First-principles data

At the r²SCAN level, the (11-20) face of NiCo2La6 (P-31m) (d_slab = 10.3 Å) shows a N(E) within ~0.2 eV of EF of 0.921 states/eV per atom.
According to r2SCAN + spin-orbit coupling, CB electrons in cubic barium titanate (Pm-3m) has a S (900 K, doping 1e+18 cm⁻³) of -765 μV/K, a S (900 K, doping 1e+19 cm⁻³) of -567 μV/K, a S (900 K, doping 1e+20 cm⁻³) of -369 μV/K and a S (900 K, doping 1e+21 cm⁻³) of -179 μV/K.
At the r²SCAN level, a Sb-on-Ge substitution in FeAg2GeSe4 (Pm) (1 of 4 replaced) shows a unit-cell parameter a of 6.828 Å, a unit-cell parameter b of 8.075 Å, a c-axis lattice parameter of 7.325 Å, a ⟨dNN⟩ (dopant site, 4-fold coordination) of 2.670 Å and a lattice volume change on a per-atom basis of 1.980 %.
At the r2SCAN+rVV10 level, the In(110)/NbGe2(10-10) interface, fit 2 shows an interfacial work of separation of 1.80 J m-2, a shortest film–substrate distance of 2.86 Å and a contact potential Vc of 0.266 eV.
At the r2SCAN with HSE06 band edges level, the U vacancy in lead uranate (PbUO4) (Pbcm) shows a FWHM at 300 K of the luminescence from electron capture by a centre of charge -2 of 0.61 eV.
At the r2SCAN+rVV10 level, BaRu2Sb2 (I4/mmm) shows a ⟨q_Bader⟩(Ba) of 1.30 e, a ⟨q_Bader⟩(Ru) of -0.50 e and a ⟨q_Bader⟩(Sb) of -0.15 e.
According to r²SCAN, YDy3Li4S8 (R-3m) has a conduction-band effective mass parallel to the ab plane of 0.46 m_e and an electron effective mass along c of 0.57 m_e.
At the r²SCAN level, ZrNb2Ru5B2 (Cmmm) shows a V/N of 13.5 A^3/atom.